Computed values

compound & symmetry & theory & remark & result \\
\hline
AuInS$_3$ & C2/c, monoclinic & PET-MAD-S 1.6+D3(BJ) (machine-learned potential) & - & volume of the conventional unit cell 430.8 Å³; number of formula units Z 4 \\
MgCuP & P63mc & PET-OMAD-S (machine-learned potential) & doubtful: it relaxed to a cell whose proportions differ from the given one's by over 8% & volume of the conventional unit cell (Z = 2) 91.42 Å³ \\
C$_4$Ta$_3$Zr & Cmmm, orthorhombic & BLYP & - & unit cell volume 192.6 Å³; number of atoms in the cell 16 \\
Nb4Ag3 & P6/mmm & hybrid DFT (HSE06) & - & unit cell volume (7 atoms) 123.8 Å³ \\
Bi$_3$In$_4$Sb & P$\bar{4}$3m, cubic & PET-OMat-S (machine-learned potential) & - & conventional cell volume 315.1 Å³; number of formula units Z 1; volume per atom 39.39 Å³ \\
Ag$_3$ScZn$_8$ & P3m1, trigonal & vdW-DF2 & - & volume of the unit cell 200.0 Å³; number of formula units Z 1 \\
BCdPt$_2$ & P$\bar{3}$m1, trigonal & DFT (r2SCAN) & doubtful: it relaxed to a cell whose proportions differ from the given one's by over 8% & unit-cell volume 59.75 Å³; number of atoms in the cell 4 \\
CsF$_3$Tl & Fm$\bar{3}$m, cubic & PBEsol+D3(BJ) & - & volume of the unit cell 839.8 Å³; number of formula units Z 8 \\
C$_6$HfTa$_2$W$_3$ & Pm, monoclinic & DFT (PBE) & - & unit cell volume (Z = 1) 131.1 Å³ \\
zinc-blende AsGa & F$\bar{4}$3m, cubic & PET-MAD-S 1.6 (machine-learned potential) & - & unit-cell volume 182.6 Å³; number of atoms in the cell 8; volume per atom 22.83 Å³ \\
CrO$_4$Ta & I4$_1$md, tetragonal & DFT (r2SCAN) & - & volume of the unit cell (Z = 4) 260.6 Å³ \\
CuAu-ordered Ga2PAs & P-4m2 & DFT-LDA & - & volume of the conventional unit cell 82.97 Å³; number of formula units Z 1 \\
Pd$_2$SSe & P$\bar{4}$m2, tetragonal & DFT (r2SCAN) & - & cell volume V (4 atoms) 81.25 Å³ \\
Ta3GaB4 & Pmmn & DFT (r2SCAN) & - & volume of the conventional unit cell (16 atoms) 173.9 Å³ \\
CuMnO$_4$Si & F222, orthorhombic & r²SCAN+U & - & volume of the conventional unit cell (Z = 8) 606.5 Å³ \\
CrTa$_3$ & Pm$\bar{3}$n, cubic & DFT (PBEsol) & - & cell volume V (Z = 2) 131.7 Å³ \\
L10 NiPd & - & RPBE & - & cell volume V 27.30 Å³; number of atoms in the cell 2 \\
Ag$_3$As$_7$Sn & P2$_1$/m, monoclinic & DFT (r2SCAN) & - & unit cell volume 513.7 Å³; number of atoms in the cell 22; volume per atom 23.35 Å³ \\
Ta3Te4 & P63/m & r²SCAN+SOC & - & unit-cell volume (Z = 2) 365.9 Å³ \\
S$_5$Sn$_4$ & I4/m, tetragonal & hybrid DFT (HSE06) & - & unit-cell volume 439.7 Å³; number of atoms in the cell 18 \\
SiSn$_3$ & P$\bar{4}$m2, tetragonal & PET-OMAD-S (machine-learned potential) & - & cell volume 122.6 Å³; number of formula units Z 1 \\
BaPb & Cmcm, orthorhombic & DFT (PBEsol) & - & cell volume V 322.4 Å³; number of formula units Z 4; volume per atom 40.30 Å³ \\
Si$_2$SnSr$_2$ & Cmmm, orthorhombic & DFT (r2SCAN) & - & conventional cell volume 270.5 Å³; number of atoms in the cell 10 \\
C$_2$NbTa$_2$ & R$\bar{3}$m, rhombohedral & DFT-LDA & - & volume of the conventional unit cell (hexagonal axes) 187.5 Å³; number of atoms in the cell 15 \\
Cu2FeInSe4 & I-42m & DFT (r2SCAN) & - & unit cell volume 365.9 Å³; number of atoms in the cell 16 \\
Ca$_2$P$_3$PdZn$_2$ & P6$_3$/mmc, hexagonal & DFT (r2SCAN) & - & conventional cell volume (16 atoms) 310.2 Å³ \\
chalcopyrite MgN$_2$Si & - & hybrid DFT (HSE06) & - & unit cell volume (Z = 4) 168.4 Å³; volume per atom 10.53 Å³ \\
SSe$_3$W$_2$ & P3m1, trigonal & GFN1-xTB (tight binding) & - & unit cell volume (6 atoms) 109.9 Å³; volume per atom 18.32 Å³ \\
As$_2$BaO$_{11}$Sb$_2$ & R$\bar{3}$m, rhombohedral & MACE-MPA-0 (machine-learned potential) & - & volume of the conventional unit cell (hexagonal axes) 785.7 Å³; number of formula units Z 3; volume per atom 16.37 Å³ \\
MgZn2-type DyTc$_2$ & - & DFT (r2SCAN) & - & unit cell volume 218.3 Å³; number of formula units Z 4; volume per atom 18.19 Å³ \\
HfSi$_2$Ta$_3$ & Fmm2, orthorhombic & SevenNet-0 (machine-learned potential) & - & volume of the unit cell 403.5 Å³; number of atoms in the cell 24 \\
Mn$_3$Si & Pm$\bar{3}$n, cubic & DFT (PBEsol) & - & unit cell volume 84.85 Å³; number of atoms in the cell 8; volume per atom 10.61 Å³ \\